compound  space group  system  functional  remark  result
C22H12N2O2S  P-1  under 1.5 GPa  DFT-LDA  doubtful  average electron effective mass 3.95 m₀
tetragonal lead titanate  -  Bi_Pb center, in the growth regime where the defect forms most readily  r2SCAN with HSE06 band edges  further charges may be stable  defect formation energy at the valence band maximum (q = +1) -1.78 eV; defect formation energy at the valence band maximum (q = 0) 1.11 eV
Li3NbO4  P2/c  electrons  HSE06+SOC  -  thermopower at 900 K for a doping level of 1e+18 cm⁻³ -796 μV/K; thermopower at 900 K for a doping level of 1e+19 cm⁻³ -598 μV/K; thermopower at 900 K for a doping level of 1e+20 cm⁻³ -400 μV/K; thermopower at 900 K for a doping level of 1e+21 cm⁻³ -210 μV/K
YCuS2(100) surface  Pnma  S termination above Y  DFT (r2SCAN)  -  direction-averaged surface stress (tensile positive) 0.3 N/m
InAlO  P21/m  -  DFT (r2SCAN)  -  formation energy per atom -1.8 eV per atom
BaAl4O7  Pnma  temperature: 300 K  DFT (r2SCAN)  -  lattice thermal conductivity κL in the a direction 2.1 W m⁻¹ K⁻¹; b-direction phonon thermal conductivity kph 1.5 W m⁻¹ K⁻¹; κL,c 2.7 W m⁻¹ K⁻¹
KIn3Cr2O8(OH)6(01-12) surface  R-3m  O termination above 2 O, O and Cr, from the bulk band edges  hybrid DFT (HSE06)  -  conduction band minimum below the vacuum level 4.6 eV
BaLa4S5  C2/m  -  r2SCAN+rVV10  -  second-order elastic constant C46 -22.8 GPa